At the r2SCAN+U+rVV10 fit to orders, mean field level, MnCl2 (space group Pnnm) (transition: Néel) shows a mean-field Néel temperature by the fit to orders of 137 K.

According to r2SCAN fit to orders, mean field, the strontium ruthenium oxide SrRu2O6 (space group P-31m, No. 162) (transition: Néel) has a mean-field Néel temperature by the fit to orders of 937 K.

According to r2SCAN+rVV10 fit to orders, mean field, CaCrSb (space group P4/nmm) (transition: Néel) has a mean-field Néel temperature by the fit to orders of 1534 K.

According to r2SCAN fit to orders, mean field, the thallium manganese selenide Tl2MnSe4 (space group I-42d, No. 122) (transition: Néel) has a mean-field Néel temperature by the fit to orders of 126 K.